Computed values

| crystal | space group | method | magnetic moment per atom [μ_B/atom] |
|---|---|---|---|
| Fe3Al2Si4 | Cmcm | PBE | 0.00 |